With r2SCAN, we obtain for Fe2Zr2Mg in P4/mbm a maximum on-site magnetic moment of 2.43 Bohr magnetons, a μ0M of 0.44 T, an absolute spin polarisation at the Fermi level of 2 % and an energy advantage of parallel spin alignment over the best alternative arrangement of 41 meV per magnetic atom.